According to DFT-r2SCAN, Ti6CuAl5 (Cmmm) has a Ti 3d electron count per atom (filled states) of 3.0, a Ti 3d-band center vs. EF (occupied states) of -1.77 eV, a Cu 3d electron count per atom (filled states) of 9.6, a Cu 3d-band center vs. EF (occupied states) of -3.37 eV, an Al 3p electron count per atom (filled states) of 2.5 and an Al 3p-band center vs. EF (occupied states) of -3.11 eV. At the DFT-r2SCAN level, Co3WZr2 (R-3m) shows a Zr 4d electron count per atom (filled states) of 3.2, a Zr 4d-band center vs. EF (occupied states) of -2.31 eV, a W 5d electron count per atom (filled states) of 5.2, a W 5d-band center vs. EF (occupied states) of -2.83 eV, a Co 3d electron count per atom (filled states) of 7.8 and a Co 3d-band center vs. EF (occupied states) of -2.51 eV. At the DFT-r2SCAN level, Ge2PtY2 (P4/mbm) shows an Y 4d electron count per atom (filled states) of 2.2, an Y 4d-band center vs. EF (occupied states) of -2.45 eV, a Pt 5d electron count per atom (filled states) of 8.9, a Pt 5d-band center vs. EF (occupied states) of -3.78 eV, a Ge 4s electron count per atom (filled states) of 1.3 and a Ge 4s-band center vs. EF (occupied states) of -9.31 eV. At the DFT-r2SCAN level, Y2Fe9Al8 (R-3m) shows an Y 4d electron count per atom (filled states) of 2.4, an Y 4d-band center vs. EF (occupied states) of -2.25 eV, a Fe 3d electron count per atom (filled states) of 6.8, a Fe 3d-band center vs. EF (occupied states) of -2.36 eV, an Al 3p electron count per atom (filled states) of 2.4 and an Al 3p-band center vs. EF (occupied states) of -3.30 eV. At the DFT-r2SCAN level, IrPSe (Pbca) shows an Ir 5d electron count per atom (filled states) of 7.9, a centre of gravity of the occupied Ir 5d states with respect to the top of the valence band of -2.91 eV, a P 3p electron count per atom (filled states) of 3.3, a centre of gravity of the occupied P 3p states with respect to the top of the valence band of -4.16 eV, a Se 4p electron count per atom (filled states) of 4.3 and a centre of gravity of the occupied Se 4p states with respect to the top of the valence band of -4.03 eV. At the DFT-r2SCAN level, CrPd3 (I4/mmm) shows a Cr 3d electron count per atom (filled states) of 4.8, a Cr 3d-band center vs. EF (occupied states) of -1.79 eV, a Pd 4d electron count per atom (filled states) of 9.3 and a Pd 4d-band center vs. EF (occupied states) of -2.79 eV. According to DFT-r2SCAN, Au4Zr3 (I4/mmm) has a Zr 4d electron count per atom (filled states) of 3.1, a Zr 4d-band center vs. EF (occupied states) of -2.22 eV, an Au 5d electron count per atom (filled states) of 9.6 and an Au 5d-band center vs. EF (occupied states) of -5.23 eV. At the DFT-r2SCAN level, C3Cs3IO9Pb2 (C2/m) shows a C 2p electron count per atom (filled states) of 1.4, a centre of gravity of the occupied C 2p states with respect to the top of the valence band of -6.10 eV, an O 2p electron count per atom (filled states) of 4.8, a centre of gravity of the occupied O 2p states with respect to the top of the valence band of -3.39 eV, an I 5p electron count per atom (filled states) of 5.6 and a centre of gravity of the occupied I 5p states with respect to the top of the valence band of -0.46 eV. At the DFT-r2SCAN level, Ga2Mg3RhY3 (P-62m) shows a Ga 4p electron count per atom (filled states) of 3.0 and a Ga 4p-band center vs. EF (occupied states) of -1.43 eV. At the DFT-r2SCAN level, MnSb3Zr5 (P-62m) shows a Sb 5p electron count per atom (filled states) of 3.6 and a Sb 5p-band center vs. EF (occupied states) of -3.74 eV. According to DFT-r2SCAN, As4FeLa4O4Ru3 (P-42m) has a La 5d electron count per atom (filled states) of 1.4, a La 5d-band center vs. EF (occupied states) of -4.33 eV, a La 4f electron count per atom (filled states) of 0.2, a La 4f-band center vs. EF (occupied states) of -3.49 eV, a Fe 3d electron count per atom (filled states) of 6.8 and a Fe 3d-band center vs. EF (occupied states) of -2.59 eV. According to DFT-r2SCAN, PdTmZn (Pnma) has a Tm 5d electron count per atom (filled states) of 2.2, a Tm 5d-band center vs. EF (occupied states) of -2.53 eV, a Pd 4d electron count per atom (filled states) of 9.4, a Pd 4d-band center vs. EF (occupied states) of -3.67 eV, a Zn 3d electron count per atom (filled states) of 10 and a Zn 3d-band center vs. EF (occupied states) of -7.36 eV. According to r²SCAN+U, Li3Mn2O5 (P-1) has a Mn 3d electron count per atom (filled states) of 4.9, a centre of gravity of the occupied Mn 3d states with respect to the top of the valence band of -4.23 eV, an O 2p electron count per atom (filled states) of 5.1 and a centre of gravity of the occupied O 2p states with respect to the top of the valence band of -3.52 eV. According to DFT-r2SCAN, LaPt4Rh (Cmmm) has a Pt 5d electron count per atom (filled states) of 8.9 and a Pt 5d-band center vs. EF (occupied states) of -3.38 eV. According to DFT-r2SCAN, tin(II) oxysulfate (Sn2O(SO4)) (P-421c) has an O 2p electron count per atom (filled states) of 4.9 and a centre of gravity of the occupied O 2p states with respect to the top of the valence band of -3.83 eV. According to DFT-r2SCAN, RbAmO2(CO3) (P63/mmc) has a C 2p electron count per atom (filled states) of 1.4, a centre of gravity of the occupied C 2p states with respect to the top of the valence band of -7.97 eV, an O 2p electron count per atom (filled states) of 4.5 and a centre of gravity of the occupied O 2p states with respect to the top of the valence band of -4.89 eV. According to DFT-r2SCAN, CuNiPd4 (P4/mmm) has a Ni 3d electron count per atom (filled states) of 8.7, a Ni 3d-band center vs. EF (occupied states) of -2.17 eV, a Pd 4d electron count per atom (filled states) of 9.3, a Pd 4d-band center vs. EF (occupied states) of -2.70 eV, a Cu 3d electron count per atom (filled states) of 9.8 and a Cu 3d-band center vs. EF (occupied states) of -2.12 eV. At the DFT-r2SCAN level, IrMgO6Ta (P42nm) shows an Ir 5d electron count per atom (filled states) of 6.3, a centre of gravity of the occupied Ir 5d states with respect to the top of the valence band of -4.18 eV, a Ta 5d electron count per atom (filled states) of 2.3, a centre of gravity of the occupied Ta 5d states with respect to the top of the valence band of -4.87 eV, an O 2p electron count per atom (filled states) of 5.0 and a centre of gravity of the occupied O 2p states with respect to the top of the valence band of -3.73 eV. According to DFT-r2SCAN, ordered SrMg1.5Zn0.5Ge2 (P-4m2) has a Zn 3d electron count per atom (filled states) of 10, a Zn 3d-band center vs. EF (occupied states) of -7.29 eV, a Ge 4s electron count per atom (filled states) of 1.7, a Ge 4s-band center vs. EF (occupied states) of -8.30 eV, a Ge 4p electron count per atom (filled states) of 4.0 and a Ge 4p-band center vs. EF (occupied states) of -2.25 eV. At the r²SCAN+rVV10 level, Br4Rb2Yb (I4/mmm) shows a Rb 4p electron count per atom (filled states) of 6.0, a centre of gravity of the occupied Rb 4p states with respect to the top of the valence band of -13.45 eV, an Yb 5d electron count per atom (filled states) of 1.3, an Yb 4f electron count per atom (filled states) of 13.9, a centre of gravity of the occupied Yb 4f states with respect to the top of the valence band of -0.08 eV and a Br 4p electron count per atom (filled states) of 5.5. According to DFT-r2SCAN, MnTiZr (Imma) has a Zr 4d electron count per atom (filled states) of 3.1, a Zr 4d-band center vs. EF (occupied states) of -1.32 eV, a Ti 3d electron count per atom (filled states) of 3.0, a Ti 3d-band center vs. EF (occupied states) of -1.22 eV, a Mn 3d electron count per atom (filled states) of 5.6 and a Mn 3d-band center vs. EF (occupied states) of -2.49 eV. According to DFT-r2SCAN, Cu9La2Mg3 (C222) has a La 5d electron count per atom (filled states) of 2.8, a La 5d-band center vs. EF (occupied states) of -2.49 eV, a La 4f electron count per atom (filled states) of 0.2, a La 4f-band center vs. EF (occupied states) of -1.95 eV, a Cu 3d electron count per atom (filled states) of 9.8 and a Cu 3d-band center vs. EF (occupied states) of -3.03 eV. According to DFT-r2SCAN, Au5BiMg4 (P4/mmm) has an Au 5d electron count per atom (filled states) of 9.8, an Au 5d-band center vs. EF (occupied states) of -4.94 eV, a Bi 6s electron count per atom (filled states) of 1.9, a Bi 6s-band center vs. EF (occupied states) of -10.99 eV, a Bi 6p electron count per atom (filled states) of 3.3 and a Bi 6p-band center vs. EF (occupied states) of -3.37 eV. According to r²SCAN+rVV10, C22H22MnN8O6S2 (P-1) has a N 2p electron count per atom (filled states) of 3.4, a centre of gravity of the occupied N 2p states with respect to the top of the valence band of -6.34 eV, a H 1s electron count per atom (filled states) of 0.6, a centre of gravity of the occupied H 1s states with respect to the top of the valence band of -8.07 eV, a S 3p electron count per atom (filled states) of 1.3 and a centre of gravity of the occupied S 3p states with respect to the top of the valence band of -8.44 eV. According to r²SCAN+U, K2TlNpCl6 (P21/c) has a K 3p electron count per atom (filled states) of 6.0, a centre of gravity of the occupied K 3p states with respect to the top of the valence band of -13.47 eV, a Tl 6s electron count per atom (filled states) of 1.9, a centre of gravity of the occupied Tl 6s states with respect to the top of the valence band of -4.34 eV, a Tl 6p electron count per atom (filled states) of 0.7 and a Np 6d electron count per atom (filled states) of 1.7. At the DFT-r2SCAN level, LuO6RhSr3 (R-3c) shows an O 2p electron count per atom (filled states) of 5.1 and a centre of gravity of the occupied O 2p states with respect to the top of the valence band of -3.08 eV. According to DFT-r2SCAN, O6PuRb2Sr (Fm-3m) has a Rb 4p electron count per atom (filled states) of 5.9, a centre of gravity of the occupied Rb 4p states with respect to the top of the valence band of -8.93 eV, a Pu 6d electron count per atom (filled states) of 1.7, a centre of gravity of the occupied Pu 6d states with respect to the top of the valence band of -2.91 eV, a Pu 5f electron count per atom (filled states) of 4.7 and a centre of gravity of the occupied Pu 5f states with respect to the top of the valence band of -2.13 eV. According to DFT-r2SCAN, AgCaGe2 (P21/m) has an Ag 4d electron count per atom (filled states) of 9.8, an Ag 4d-band center vs. EF (occupied states) of -5.23 eV, a Ge 4s electron count per atom (filled states) of 1.5, a Ge 4s-band center vs. EF (occupied states) of -8.79 eV, a Ge 4p electron count per atom (filled states) of 3.3 and a Ge 4p-band center vs. EF (occupied states) of -3.03 eV. According to DFT-r2SCAN, La6InGa5 (Immm) has an In 5p electron count per atom (filled states) of 1.8, an In 5p-band center vs. EF (occupied states) of -1.51 eV, a Ga 4s electron count per atom (filled states) of 1.2, a Ga 4s-band center vs. EF (occupied states) of -5.86 eV, a Ga 4p electron count per atom (filled states) of 1.9 and a Ga 4p-band center vs. EF (occupied states) of -1.40 eV. At the r²SCAN+rVV10 level, Se6Ta2W (C2/m) shows a Ta 5d electron count per atom (filled states) of 3.8, a W 5d electron count per atom (filled states) of 5.0, a W 5d-band center vs. EF (occupied states) of -2.89 eV, a Se 4p electron count per atom (filled states) of 4.3 and a Se 4p-band center vs. EF (occupied states) of -3.42 eV. According to DFT-r2SCAN, IrRhZn6 (Pmm2) has a Rh 4d electron count per atom (filled states) of 8.9, a Rh 4d-band center vs. EF (occupied states) of -2.50 eV, an Ir 5d electron count per atom (filled states) of 8.6, an Ir 5d-band center vs. EF (occupied states) of -2.77 eV, a Zn 3d electron count per atom (filled states) of 10 and a Zn 3d-band center vs. EF (occupied states) of -7.64 eV. According to DFT-r2SCAN, InSn2Y2 (P4/mbm) has a Sn 5s electron count per atom (filled states) of 1.3, a Sn 5s-band center vs. EF (occupied states) of -7.93 eV, a Sn 5p electron count per atom (filled states) of 2.9 and a Sn 5p-band center vs. EF (occupied states) of -2.92 eV.